Computed values

r²SCAN run on Na₂MgSi₅O₁₂ clinopyroxene finished: gap slope with pressure = 55.5 meV/GPa, computed gap slope with log volume = -7.13 eV, hydrostatic bulk modulus = 128 GPa
r²SCAN run on tetragonal CsSn (I4₁/acd) finished: gap slope with pressure = -157 meV/GPa, computed gap slope with log volume = 1.85 eV, computed least direct gap slope with log volume = 1.85 eV, hydrostatic bulk modulus = 11.8 GPa